Calculated properties

formula & space group & method & result \\
\hline
Ti4RhPd & P4/mmm & PBEsol & cell volume 91.21 Å³; number of atoms in the cell 6 \\
HgCo$_3$Si$_4$O$_{11}$Cl$_2$ & Cm & r2SCAN+U+rVV10 & volume of the unit cell 548.1 Å³; number of formula units Z 2; volume per atom 13.05 Å³ \\
Gd$_3$NbO$_7$ (gadolinium niobium oxide) & Cmcm & r2SCAN & unit cell volume 600.6 Å³; number of atoms in the cell 44 \\
V2MoGe6 & C222 & PBEsol & cell volume V (Z = 2) 260.0 Å³; volume per atom 14.45 Å³ \\
YAlN2 & C2/m & PET-MAD-S 1.6 (machine-learned potential) & cell volume V (Z = 6) 296.9 Å³ \\
cadmium oxide & F-43m & AM05 & conventional cell volume 129.1 Å³; number of formula units Z 4 \\
Mo$_8$Ni intermetallic & I4/mmm & r2SCAN & unit cell volume (Z = 2) 272.9 Å³ \\
Zn$_3$CdGa$_2$N$_2$O$_4$ & P1 & PBEsol & unit cell volume 147.9 Å³; number of atoms in the cell 12; volume per atom 12.33 Å³ \\
PbBi6O12 & P-1 & r2SCAN & cell volume V 607.2 Å³; number of atoms in the cell 38 \\
MgWO$_3$ (magnesium tungsten oxide) & P-1 & r2SCAN & volume of the unit cell 106.7 Å³; number of atoms in the cell 10 \\
tantalum diarsenide & P4/nmm & r2SCAN & unit cell volume 106.1 Å³; number of formula units Z 2; volume per atom 17.69 Å³ \\
Sc$_4$MgTiOs$_4$ intermetallic & P4/m & PBEsol & cell volume V (Z = 1) 165.6 Å³ \\
Zr$_2$PdSb$_3$ (zirconium palladium antimonide) & P-4m2 & PET-MAD-S 1.6 (machine-learned potential) & unit cell volume 135.8 Å³; number of atoms in the cell 6 \\
Fe3Co3Pt & I4mm & PBEsol & volume of the unit cell 162.8 Å³; number of formula units Z 2 \\
CoCu & C2/m & EAM (force field) & volume of the unit cell 91.86 Å³; number of formula units Z 4; volume per atom 11.48 Å³ \\
baddeleyite-type hafnium oxide & - & PBEsol & volume of the conventional unit cell (Z = 4) 137.0 Å³; volume per atom 11.42 Å³ \\
CuBP$_2$Se$_6$ & P1 & r2SCAN+rVV10 & conventional cell volume (Z = 1) 226.0 Å³ \\
Hf$_5$Co$_2$Te$_2$ (hafnium cobalt telluride) & Cmcm & r2SCAN & volume of the unit cell (36 atoms) 729.7 Å³ \\
tin dioxide & I4/m & PBE & unit cell volume (Z = 8) 378.0 Å³; volume per atom 15.75 Å³ \\
MoSBr & F-43m & r2SCAN & cell volume (48 atoms) 1008 Å³ \\
BaAu$_3$In intermetallic & Cmcm & r2SCAN & unit cell volume 514.2 Å³; number of atoms in the cell 20 \\
Ca$_2$ZnAl intermetallic & Cmcm & r2SCAN & volume of the conventional unit cell 397.5 Å³; number of formula units Z 4; volume per atom 24.84 Å³ \\
4H-germanium & - & PET-MAD-S 1.6 (machine-learned potential) & volume of the unit cell (8 atoms) 184.2 Å³ \\
RbP3 & I4/mcm & BEEF-vdW & unit-cell volume (Z = 4) 580.1 Å³ \\